Computed values

| Crystal | Space group | Case | Theory | Remark | Result |
|---|---|---|---|---|---|
| CsAg3S2 | C2/m | holes | HSE06 + spin-orbit coupling | - | Seebeck coefficient at 600 K (doping 1e+18 per cm³) 663 μV/K; Seebeck coefficient at 600 K (doping 1e+19 per cm³) 465 μV/K; Seebeck coefficient at 600 K (doping 1e+20 per cm³) 269 μV/K; Seebeck coefficient at 600 K (doping 1e+21 per cm³) 97 μV/K |
| KZnB3O6 | P-1 | electrons | r²SCAN + spin-orbit coupling | - | Seebeck coefficient at 600 K (doping 1e+18 per cm³) -516 μV/K; Seebeck coefficient at 600 K (doping 1e+19 per cm³) -320 μV/K; Seebeck coefficient at 600 K (doping 1e+20 per cm³) -141 μV/K |
| LaTe2 | Pma2 | holes | HSE06 + spin-orbit coupling | - | Seebeck coefficient at 600 K (doping 1e+18 per cm³) 107 μV/K; Seebeck coefficient at 600 K (doping 1e+19 per cm³) 112 μV/K; Seebeck coefficient at 600 K (doping 1e+20 per cm³) 125 μV/K; Seebeck coefficient at 600 K (doping 1e+21 per cm³) 25 μV/K |
| CdZnSeS | R3m | holes | r²SCAN + spin-orbit coupling | The undoped crystal's own electrons and holes change the coefficient by 10 μV/K or more up to 10¹⁸ per cm³ at 900 K, and the second set's often at heavier doping and lower temperature too. Those values hang on the gap, and on giving electrons and holes the same relaxation time. r2SCAN usually makes a gap too narrow. HSE06 gives these bands a gap of 1.49 eV | Seebeck coefficient at 600 K (doping 1e+18 per cm³) 573 μV/K; Seebeck coefficient at 600 K (doping 1e+19 per cm³) 378 μV/K; Seebeck coefficient at 600 K (doping 1e+20 per cm³) 204 μV/K; Seebeck coefficient at 600 K (doping 1e+21 per cm³) 88 μV/K |
| Ca3TeSe2 | P-3m1 | holes | r²SCAN + spin-orbit coupling | - | Seebeck coefficient at 600 K (doping 1e+18 per cm³) 521 μV/K; Seebeck coefficient at 600 K (doping 1e+19 per cm³) 325 μV/K; Seebeck coefficient at 600 K (doping 1e+20 per cm³) 149 μV/K; Seebeck coefficient at 600 K (doping 1e+21 per cm³) 53 μV/K |
| NaCuTe | P4/nmm | mobile electrons | HSE06 + spin-orbit coupling | - | Seebeck coefficient at 600 K (doping 1e+18 per cm³) -338 μV/K; Seebeck coefficient at 600 K (doping 1e+19 per cm³) -160 μV/K; Seebeck coefficient at 600 K (doping 1e+20 per cm³) -70 μV/K |
| Sr3Nb2O8 | R-3m | holes | r²SCAN + spin-orbit coupling | - | Seebeck coefficient at 600 K (doping 1e+18 per cm³) 831 μV/K; Seebeck coefficient at 600 K (doping 1e+19 per cm³) 632 μV/K; Seebeck coefficient at 600 K (doping 1e+20 per cm³) 434 μV/K; Seebeck coefficient at 600 K (doping 1e+21 per cm³) 237 μV/K |
| Sr2Zr3O8 | C2/m | mobile electrons | r²SCAN + spin-orbit coupling | - | Seebeck coefficient at 600 K (doping 1e+18 per cm³) -649 μV/K; Seebeck coefficient at 600 K (doping 1e+19 per cm³) -451 μV/K; Seebeck coefficient at 600 K (doping 1e+20 per cm³) -259 μV/K; Seebeck coefficient at 600 K (doping 1e+21 per cm³) -106 μV/K |
| HfTi2Ni4As4 | Pm | holes | r²SCAN + spin-orbit coupling | The undoped crystal's own electrons and holes change the coefficient by 10 μV/K or more up to 10²⁰ per cm³ at 300 K, up to 10²¹ at 600 K and up to 10²¹ at 900 K, and the second set's often at heavier doping and lower temperature too. Those values, of which some even have their sign reversed, hang on the overlap, and on giving electrons and holes the same relaxation time. r2SCAN can close a real gap. HSE06 gives these bands no gap | Seebeck coefficient at 600 K (doping 1e+18 per cm³) -2 μV/K; Seebeck coefficient at 600 K (doping 1e+19 per cm³) -2 μV/K; Seebeck coefficient at 600 K (doping 1e+20 per cm³) 2 μV/K; Seebeck coefficient at 600 K (doping 1e+21 per cm³) 26 μV/K |
| RbLaO2 | R-3m | mobile electrons | HSE06 + spin-orbit coupling | - | Seebeck coefficient at 600 K (doping 1e+18 per cm³) -632 μV/K; Seebeck coefficient at 600 K (doping 1e+19 per cm³) -434 μV/K; Seebeck coefficient at 600 K (doping 1e+20 per cm³) -241 μV/K; Seebeck coefficient at 600 K (doping 1e+21 per cm³) -89 μV/K |
| L-SbOF | Pnma | mobile electrons | r²SCAN + spin-orbit coupling | - | Seebeck coefficient at 600 K (doping 1e+18 per cm³) -641 μV/K; Seebeck coefficient at 600 K (doping 1e+19 per cm³) -443 μV/K; Seebeck coefficient at 600 K (doping 1e+20 per cm³) -252 μV/K; Seebeck coefficient at 600 K (doping 1e+21 per cm³) -102 μV/K |
| Li2Si | R-3m | mobile electrons | HSE06 + spin-orbit coupling | - | Seebeck coefficient at 600 K (doping 1e+18 per cm³) -5 μV/K; Seebeck coefficient at 600 K (doping 1e+19 per cm³) -5 μV/K; Seebeck coefficient at 600 K (doping 1e+20 per cm³) -5 μV/K; Seebeck coefficient at 600 K (doping 1e+21 per cm³) -4 μV/K |
| Ba4SrO5 | I4/m | holes | r²SCAN + spin-orbit coupling | - | Seebeck coefficient at 600 K (doping 1e+18 per cm³) 738 μV/K; Seebeck coefficient at 600 K (doping 1e+19 per cm³) 540 μV/K; Seebeck coefficient at 600 K (doping 1e+20 per cm³) 346 μV/K; Seebeck coefficient at 600 K (doping 1e+21 per cm³) 172 μV/K |
| HgCdS2 | R3m | electrons | r²SCAN + spin-orbit coupling | The undoped crystal's own electrons and holes change the coefficient by 10 μV/K or more up to 10¹⁸ per cm³ at 900 K, and the second set's often at heavier doping and lower temperature too. Those values hang on the gap, and on giving electrons and holes the same relaxation time. r2SCAN usually makes a gap too narrow. HSE06 gives these bands a gap of 1.11 eV | Seebeck coefficient at 600 K (doping 1e+18 per cm³) -264 μV/K; Seebeck coefficient at 600 K (doping 1e+19 per cm³) -112 μV/K |
| CsAuCl4 | C2/c | electrons | r²SCAN + spin-orbit coupling | - | Seebeck coefficient at 600 K (doping 1e+18 per cm³) -743 μV/K; Seebeck coefficient at 600 K (doping 1e+19 per cm³) -544 μV/K; Seebeck coefficient at 600 K (doping 1e+20 per cm³) -346 μV/K; Seebeck coefficient at 600 K (doping 1e+21 per cm³) -143 μV/K |
| BiZnO3 | R3 | mobile electrons | HSE06 + spin-orbit coupling | - | Seebeck coefficient at 600 K (doping 1e+18 per cm³) -579 μV/K; Seebeck coefficient at 600 K (doping 1e+19 per cm³) -381 μV/K; Seebeck coefficient at 600 K (doping 1e+20 per cm³) -194 μV/K; Seebeck coefficient at 600 K (doping 1e+21 per cm³) -60 μV/K |